First-principles data

NiZn in No. 12 by DFT (r2SCAN) → mean Ni Bader volume 12.0 Å^3, mean Zn Bader volume 11.3 Å^3
chalcopyrite As2CdSn, Li_Cd, in the growth that favours it most by r2SCAN+rVV10 with HSE06 band edges → ΔEf(q = 0) with the Fermi energy at the VBM 0.63 eV, ΔEf(q = -1) with the Fermi energy at the VBM 0.65 eV
Ga2TeS in P-3m1 by HSE06+D3 (remark: without LO-TO splitting) → highest-frequency Γ mode without LO–TO splitting 319 cm⁻¹
amorphous Sb37Ge27Te36 by r2SCAN with HSE06's shift (remark: a learned potential made the glass) → n at 1550 nm 5.198